Simulation summary

formula & space group & method & remark & formation energy [eV/atom] & experiment \\
\hline
intermetallic Pt2TaAl & P4/mmm, #123 & r2SCAN & - & -0.84 & - \\
ordered Ba2ZnAs1.5P0.5 & Cm, #8 & PBEsol & - & -0.96 & - \\
ordered CuSiAs1.5P0.5 & C2, #5 & r2SCAN & - & -0.08 & - \\
half-Heusler MgPdSb & - & r2SCAN & - & -0.67 & - \\
intermetallic SrMgSn2Al & I-4m2, #119 & PBEsol+D3(BJ) & - & -0.40 & - \\
cesium platinum fluoride CsPtF6 & R-3m, #166 & PBEsol & - & -1.79 & - \\
barium tin lead oxide Ba2SnPb3O6 & P1, #1 & MACE-MPA-0 (machine-learned potential) & - & -1.81 & - \\
SrRuO5 & P6422 & r²SCAN+U & - & -1.43 & - \\
C20H10F8O4 & P-1, #2 & r²SCAN+rVV10 & - & -0.54 & - \\
Zr3NiIrPtAl3 & P-6, #174 & r2SCAN & - & -0.95 & - \\
manganese scandium selenide Mn2ScSe3 & C2/m, #12 & r2SCAN & - & -1.22 & - \\
iron tungsten silicide Fe2WSi & P4/mmm, #123 & r2SCAN & - & -0.04 & - \\
intermetallic SrRh2Ir & R-3m, #166 & r2SCAN & - & -0.16 & - \\
cesium strontium indium bromide CsSrInBr6 & P312, #149 & vdW-DF3-opt2 & - & -1.74 & - \\
vanadium tin antimonide VSnSb & Fddd, #70 & r2SCAN & - & -0.04 & - \\
rubidium lithium tin oxide Rb2Li2SnO4 & C2/m, #12 & revTPSS & doubtful: it includes the strain energy of another functional's geometry & -1.72 & - \\
Lu2CoCuO6 & R-3 & HSE06 & doubtful: it includes the strain energy of another functional's geometry & -2.21 & - \\
NbMoGe2 & Imm2 & PBEsol & - & -0.16 & - \\
copper iridium sulfide Cu2IrS4 & Imma, #74 & r2SCAN & - & -0.33 & - \\
silver tantalum fluoride AgTaF6 & P42/mcm, #132 & mBEEF & - & -2.92 & - \\
potassium cadmium vanadium chloride KCdVCl6 & Cc, #9 & r²SCAN+U+rVV10 & - & -1.62 & - \\
Sr5CaSSe3Te2 & Cm, #8 & SG4 & - & -1.86 & - \\
NaB3O5 & P21/c, #14 & PET-MAD (a learned potential that was trained on r²SCAN), at its own relaxed structure and not DFT's & - & -2.57 & formation enthalpy -2299.1 kJ/mol (monoclinic, 298 K) \\
palladium fluoride PdF4 & Cmce, #64 & r²SCAN+rVV10 & - & -1.31 & - \\